DFT results

formula & space group & case & theory & remark & result \\
\hline
InScMnTe$_3$ & Cmcm & - & r²SCAN+rVV10 & - & avg. Bader charge (Mn) 0.84 e; avg. Bader charge (Sc) 1.68 e; avg. Bader charge (In) 0.58 e; avg. Bader charge (Te) -1.03 e \\
NaHg2O2I & P6222 & - & r2SCAN & signs depend on the cell's orientation & r41 (electronic contribution) 0.00 pm/V \\
Ag2RuCl6 & P-1 & - & r²SCAN+rVV10 & - & energy above the convex hull 0.0 meV/atom; cohesive energy E$_c$ 3.07 eV atom⁻¹; calculated density 4.43 g cm⁻³ \\
La2CrO5 & Pnma & - & r²SCAN+U & - & shortest Cr–O distance 1.74 Å; shortest La–O distance 2.33 Å \\
LaCoAl4Si2 & P4/mmm & - & r2SCAN & - & closest Si–Si contact distance 2.33 Å; shortest Co–Al distance 2.44 Å; shortest La–Si distance 3.16 Å \\
AlPSe$_2$S$_2$ & C2 & (20$\bar{1}$)-oriented surface & r2SCAN & - & γ$_{surf}$ 0.0 J/m^2 \\
KLaTiO4 & P4/nmm & - & r2SCAN & - & avg. Bader charge (K) 0.84 e; avg. Bader charge (La) 2.12 e; avg. Bader charge (Ti) 2.27 e; avg. Bader charge (O) -1.31 e \\
NiV$_3$P$_6$O$_{24}$ & P1 & - & r²SCAN+U & - & E$_f$ -2.2 eV atom⁻¹ \\